Computed values

At the MACE-MPA-0 (machine-learned potential) level, TaZrBa2O6 [P4/mmm] shows a unit cell volume (10 atoms) of 147.6 Å³. According to r²SCAN, Al6Cu3Ru [P3m1] has a cell volume (Z = 1) of 148.4 Å³. According to PBEsol, GaInSe3 [I4/mcm] has a conventional cell volume of 464.0 Å³ and a number of formula units Z of 4. According to r2SCAN+rVV10, MgBiI2 [R-3m] has a unit cell volume (hexagonal axes, 24 atoms) of 869.8 Å³ and a volume per atom of 36.24 Å³.